r2SCAN run on Au5InBi (P4/mmm) finished: volume of the unit cell = 147.1 Å³, number of atoms in the cell = 7, volume per atom = 21.01 Å³
r2SCAN run on orthorhombic CaZn2(O2)(PO4)2 (Pbcn) finished: volume of the unit cell (Z = 4) = 814.2 Å³
r2SCAN run on tetragonal CrPd9Au2 (I4/mmm) finished: volume of the unit cell (Z = 4) = 736.5 Å³, volume per atom = 15.34 Å³
r2SCAN+U run on KCr3F9 (C2/c) finished: volume of the unit cell (Z = 4) = 678.1 Å³, volume per atom = 13.04 Å³
r2SCAN+rVV10 run on AuIn2Te (Pmn21) finished: volume of the unit cell (8 atoms) = 217.4 Å³
PET-OMat-S (machine-learned potential) run on Cu2GaPSe4 (I-42m) finished: volume of the unit cell = 370.8 Å³, number of formula units Z = 2, volume per atom = 23.17 Å³
PBE+D3(BJ) run on trigonal HfZr4S5Se5 (P3m1) finished: volume of the unit cell = 344.0 Å³, number of formula units Z = 1
r2SCAN run on orthorhombic La2CuGa (Pmm2) finished: volume of the unit cell (Z = 1) = 98.59 Å³, volume per atom = 24.65 Å³
r2SCAN+rVV10 run on hexagonal BaSrAs2 (P-62m) finished: volume of the unit cell (12 atoms) = 397.8 Å³, volume per atom = 33.15 Å³
PBEsol run on B2 ScAl (Pm-3m) finished: volume of the unit cell (Z = 1) = 37.42 Å³
r2SCAN run on tetragonal Sr2MnRuO6 (I4/m) finished: volume of the unit cell (20 atoms) = 237.0 Å³
r2SCAN run on ilmenite MgTiO3 finished: volume of the unit cell (hexagonal axes) = 307.0 Å³, number of atoms in the cell = 30, volume per atom = 10.23 Å³
HSE06 run on monoclinic CsK2InF4 (Cm) finished: volume of the unit cell (16 atoms) = 378.9 Å³, volume per atom = 23.68 Å³
PBEsol run on monoclinic HfZr5N6O3 (Cm) finished: volume of the unit cell = 356.3 Å³, number of formula units Z = 2
OFR2 run on cubic Be5Zn (F-43m) finished: volume of the unit cell = 215.8 Å³, number of formula units Z = 4
MACE-MPA-0 (machine-learned potential) run on cubic Ge6SiO8 (F-43m) finished: volume of the unit cell (60 atoms) = 958.8 Å³
MACE-MPA-0+D3(BJ) (machine-learned potential) run on monoclinic BaSr2NiO4 (C2/c) finished: volume of the unit cell = 532.2 Å³, number of atoms in the cell = 32, volume per atom = 16.63 Å³
r2SCAN run on rhombohedral Fe3Co4Al (R-3m) finished: volume of the unit cell (hexagonal axes, 24 atoms) = 274.3 Å³, volume per atom = 11.43 Å³
MACE-MPA-0 (machine-learned potential) run on tetragonal TiVAl2 (P4/mmm) finished: volume of the unit cell = 61.04 Å³, number of atoms in the cell = 4
PBE+D2 run on Mg2CdZnO4 (P4mm) finished: volume of the unit cell = 86.39 Å³, number of formula units Z = 1
PBEsol run on Li3Cu2P2 (R-3m) finished: volume of the unit cell (hexagonal axes, 21 atoms) = 274.1 Å³, volume per atom = 13.05 Å³
r2SCAN+U run on monoclinic La2CuMnO6 (C2/m) finished: volume of the unit cell = 236.0 Å³, number of atoms in the cell = 20
revPBE+D3 run on CsCl-type TiOs finished: volume of the unit cell (2 atoms) = 28.36 Å³
HSE06 run on tetragonal Mg4Ni2GeO8 (I4/mmm) finished: volume of the unit cell (Z = 2) = 291.9 Å³